r2SCAN run on ZnMg₂AsN [P4/mmm] finished: electrons per atom (filled shells, N 2p) = 5.0, band centre from the valence band top (filled shells, N 2p) = -3.52 eV
r2SCAN+rVV10 run on C₇H₅BrN₂S [P1̄] finished: field gradient Vzz (S) = 15.9 ×10²¹ V/m², field gradient's asymmetry (S) = 0.47, quadrupole coupling size (S) = 26.7 MHz, highest NQR line (S) = 13.8 MHz, field gradient Vzz (Br) = 78.0 ×10²¹ V/m², field gradient's asymmetry (Br) = 0.04
r2SCAN run on Ga₂La₄O₉ cuspidine, neutral gallium-site vacancy (VGa) finished: change of the net moment by a vacancy = 1 μB
r2SCAN+U run on SrFePuO6 [P-31c] finished: effective density of valence states at 300 K = 5.1e+20 per cm³, distance to the next valence band of its spin = 0.00 eV, distance to the valence top of the other spin = 0.31 eV